N12 predicts that CdCl3 in C2 (remark: doubtful: it relaxed to a cell whose proportions differ from the given one's by over 8%) has a cell volume V (16 atoms) of 668.4 Å³.
rigid-ion Morse (force field) gives SnSiO4 in P21/c a unit cell volume of 120.8 Å³ and a number of formula units Z of 2.
optB86b-vdW predicts that delafossite CuInO2 in R-3m has a unit cell volume (hexagonal axes, 12 atoms) of 166.7 Å³ and a volume per atom of 13.89 Å³.
vdW-DF-cx gives Cu2VTeS3 in Cm a conventional cell volume of 303.3 Å³ and a number of atoms in the cell of 14.
PBEsol gives Sn2GeSi in R3m, no. 160 a unit cell volume (hexagonal axes) of 332.1 Å³ and a number of formula units Z of 3.
r2SCAN+U gives ζ-V2O5 a unit cell volume (Z = 6) of 523.7 Å³ and a volume per atom of 12.47 Å³.
r²SCAN predicts that Na2ZnAl2O5 in C2/m, no. 12 has a volume of the unit cell of 378.8 Å³ and a number of atoms in the cell of 40.
r²SCAN predicts that La2PdNi3As4 in P-4m2, no. 115 has a volume of the conventional unit cell (Z = 1) of 176.6 Å³ and a volume per atom of 17.66 Å³.
PBEsol gives D88 Zr5Si3 a volume of the conventional unit cell (16 atoms) of 300.3 Å³ and a volume per atom of 18.77 Å³.
PBE gives L12 YAl3 a volume of the conventional unit cell (Z = 1) of 77.28 Å³.
r²SCAN gives Y3MgRu2 in P4/mmm a conventional cell volume (Z = 1) of 135.5 Å³.
r²SCAN gives Ba4Pt5Cd in C2/m, no. 12 a volume of the conventional unit cell (Z = 2) of 524.8 Å³.
SevenNet-0 (machine-learned potential) gives ZrCoSi in P4/nmm a unit cell volume of 89.86 Å³, a number of formula units Z of 2 and a volume per atom of 14.98 Å³.
MACE-MPA-0 (machine-learned potential) predicts that Hg5Se4Te in I-4m2 has a conventional cell volume of 645.4 Å³, a number of formula units Z of 2 and a volume per atom of 32.27 Å³.
LDA predicts that bcc Co has a cell volume V of 20.34 Å³ and a number of atoms in the cell of 2.
LDA predicts that Rb2MgHgF6 in Fm-3m, no. 225 has a unit cell volume (40 atoms) of 595.2 Å³.